Simulation summary

Within r2SCAN+D4, jalpaite (Ag3CuS2) is found to have a cell volume of 849.1 Å³ and a number of formula units Z of 8.
Ga5 Ti7 in P4/mmm was studied in r2SCAN, where its unit cell volume (12 atoms) equals 188.5 Å³.
Al1 Co1 Cu1 Ir1 in F-43m was studied in WC, where its unit-cell volume (16 atoms) equals 196.5 Å³.
Within r2SCAN, Hf1 Mo3 N6 Ti2 in P3m1 is found to have a cell volume (12 atoms) of 122.6 Å³.
Au2 Ni3 Y1 in P6/mmm was studied in MACE-MPA-0 (machine-learned potential), where its volume of the conventional unit cell (Z = 1) equals 98.75 Å³ and its volume per atom equals 16.46 Å³.
AuPd2 in P-3m1 was studied in PBEsol, where its volume of the unit cell (Z = 1) equals 46.09 Å³.
TiTaSi4 in F222 was studied in PW91, where its cell volume equals 348.8 Å³ and its number of formula units Z equals 4.
Cd1 Pb6 Se7 in I4/mmm was studied in optB88-vdW, where its volume of the conventional unit cell equals 844.0 Å³, its number of formula units Z equals 2 and its volume per atom equals 30.14 Å³.
Al1 Ga1 Se3 in Cc was studied in PBEsol, where its unit cell volume (20 atoms) equals 548.4 Å³ and its volume per atom equals 27.42 Å³.
Within PBEsol, Ac1 Na1 Pb2 S4 in I4/mmm is found to have a unit-cell volume (16 atoms) of 414.9 Å³.
As1 O5 Ta1 in Ama2 was studied in r2SCAN, where its unit cell volume (56 atoms) equals 852.3 Å³.
Co1 Ta1 in Pm-3m was studied in PBEsol (remark: not the ground state), where its volume of the conventional unit cell equals 28.03 Å³ and its number of formula units Z equals 1.
Within LDA, rhombohedral molybdenum disulfide is found to have a volume of the unit cell (hexagonal axes) of 151.5 Å³ and a number of formula units Z of 3.
C1 Hf1 Sc1 Sn1 in P-3m1 was studied in r2SCAN, where its cell volume V equals 142.1 Å³, its number of formula units Z equals 2 and its volume per atom equals 17.76 Å³.
Within PBEsol, Cd1 Cs1 Na1 Te2 in I-4m2 is found to have a unit cell volume (10 atoms) of 349.7 Å³ and a volume per atom of 34.97 Å³.
As2 S1 Sc6 in C2/m was studied in r2SCAN, where its unit cell volume (Z = 2) equals 366.3 Å³ and its volume per atom equals 20.35 Å³.
Al1 Te3 Y1 in I-4m2 was studied in rev-vdW-DF2, where its volume of the unit cell (10 atoms) equals 335.0 Å³.
Ag1 F6 In1 Zn1 in R3 was studied in r2SCAN+rVV10, where its cell volume (hexagonal axes) equals 378.3 Å³, its number of atoms in the cell equals 27 and its volume per atom equals 14.01 Å³.
Within r2SCAN, C1 S5 Y5 in C2/m is found to have a volume of the conventional unit cell of 486.8 Å³ and a number of formula units Z of 2.
Within AM05, Al1 Ca1 Mg1 in Imma is found to have a cell volume V of 288.2 Å³ and a number of formula units Z of 4.
Within MACE-MPA-0 (machine-learned potential), Nb2 O8 Ti1 Zr1 in Pmm2 is found to have a unit cell volume (12 atoms) of 132.7 Å³ and a volume per atom of 11.06 Å³.
Ir2 O8 Ti1 V1 in Immm was studied in SevenNet-0 (machine-learned potential), where its volume of the unit cell (24 atoms) equals 259.9 Å³ and its volume per atom equals 10.83 Å³.
Cd1 Pt2 Y2 in C2/m was studied in r2SCAN, where its volume of the unit cell (Z = 2) equals 217.4 Å³.
Within PBEsol, In3SbAs2 in P3m1 is found to have a unit cell volume of 181.0 Å³, a number of formula units Z of 1 and a volume per atom of 30.17 Å³.